DFT results

compound  symmetry  theory  result
trigonal InGa3N3As  P3m1  r²SCAN+rVV10  volume of the unit cell (8 atoms) 118.9 Å³; volume per atom 14.87 Å³
monoclinic SrCa5S6  C2/m  PET-MAD-S 1.6+D3(BJ) (machine-learned potential)  volume of the unit cell (24 atoms) 564.5 Å³